Ba2UO3N in No. 71 was studied in r²SCAN, where its ΔHf equals -2.8 eV/atom.

Ti3NbCo2 intermetallic in No. 123 was studied in GGA-PBEsol, where its calculated energy gap equals 0.0 eV.

CrB-type yttrium monosilicide (uniaxial strain ε = -3% along [010]) was studied in optPBE-vdW, where its wavenumber of the lowest-lying optical phonon at the Brillouin zone centre (negative if imaginary) equals 148.9 cm^-1.

Na2Cu2Si4O11·2H2O in No. 2 was studied in r²SCAN, where its modulus of rigidity equals 36.5 GPa, its Young's modulus (Y) equals 93.5 GPa, its Poisson's ratio equals 0.28, its volumetric mass density equals 3.05 g/cm³, its bulk modulus (K) equals 66.1 GPa and its universal anisotropy factor AU equals 2.1.